| Formula | Space group | Functional | Result |
|---|---|---|---|
| Al1 Br2 Cl1 | P1, No. 1 | vdW-DF3-opt1 | unit cell volume 201.6 Å³; number of atoms in the cell 8; volume per atom 25.20 Å³ |
| B1 Ga4 P5 | R3m, No. 160 | PET-OMat-S (machine-learned potential) | unit cell volume (hexagonal axes, 30 atoms) 568.8 Å³; volume per atom 18.96 Å³ |
| rock-salt ZnO | - | DFT-PBE | unit cell volume 81.65 Å³; number of atoms in the cell 8; volume per atom 10.21 Å³ |
| Ba1 Co1 La2 | R3m, No. 160 | MACE-MPA-0 (machine-learned potential) | unit cell volume (hexagonal axes, 12 atoms) 443.9 Å³ |
| Al3 Pt2 | P-3m1, No. 164 | DFT-r2SCAN | unit cell volume 79.50 Å³; number of atoms in the cell 5 |
| Hf1 N2 W1 | P-6, No. 174 | DFT (LDA) | unit cell volume 134.0 Å³; number of atoms in the cell 12 |
| Br3 Cl1 Hf2 S4 | P1, No. 1 | r²SCAN+D3(BJ) | unit cell volume (10 atoms) 254.3 Å³; volume per atom 25.43 Å³ |
| Mg1 Pb1 Se2 | R3m, No. 160 | DFT-PBE | unit cell volume (hexagonal axes, Z = 3) 395.4 Å³ |
| Ba1 P2 Rh2 | I4/mmm, No. 139 | DFT-PBEsol | unit cell volume (10 atoms) 193.1 Å³; volume per atom 19.31 Å³ |
| InGa2N3 | R3 | DFT-PBEsol | unit cell volume (hexagonal axes) 456.1 Å³; number of atoms in the cell 36 |
| Co2 Fe1 Ga1 | P4/mmm, No. 123 | BLYP | unit cell volume 49.23 Å³; number of formula units Z 1 |
| wurtzite AlN | P63mc | CHGNet 0.3.0 (machine-learned potential) | unit cell volume 42.50 Å³; number of atoms in the cell 4; volume per atom 10.62 Å³ |
| AuTl3 | Pm-3n | DFT-PBE | unit cell volume (Z = 2) 224.6 Å³; volume per atom 28.08 Å³ |
| S1 Se1 Sn2 | P2_1/c, No. 14 | DFT (LDA) | unit cell volume (16 atoms) 391.0 Å³ |
| BaPb2Te2Se | Immm | PET-OMat-S (machine-learned potential) | unit cell volume 435.0 Å³; number of atoms in the cell 12 |
| Ag2UCl6 | P321 | r²SCAN+rVV10 | unit cell volume 196.7 Å³; number of formula units Z 1; volume per atom 21.86 Å³ |
| Ti8In4BN3 | P-3m1 | DFT-r2SCAN | unit cell volume (16 atoms) 236.8 Å³ |
| O3 Sn2 | P2_1/c, No. 14 | r²SCAN+rVV10 | unit cell volume 298.6 Å³; number of atoms in the cell 20 |
| F3 Li2 Rb1 | Immm, No. 71 | DFT-r2SCAN | unit cell volume (Z = 2) 145.5 Å³ |
| Hg2 Mg2 S2 Se1 Te1 | Cm, No. 8 | SG4 | unit cell volume 432.0 Å³; number of atoms in the cell 16; volume per atom 27.00 Å³ |
| Mn1 Rh2 Si1 | Fm-3m, No. 225 | DFT-PBEsol | unit cell volume 206.6 Å³; number of formula units Z 4; volume per atom 12.91 Å³ |
| Ag1 O4 S1 | I-4, No. 82 | vdW-DF-cx+U | unit cell volume (12 atoms) 160.4 Å³ |
| Bi1 Se4 Ta1 | Cm, No. 8 | optB88-vdW | unit cell volume (12 atoms) 328.9 Å³ |
| Au5 Ir1 Mg6 | Cmmm, No. 65 | DFT-r2SCAN | unit cell volume (24 atoms) 407.0 Å³; volume per atom 16.96 Å³ |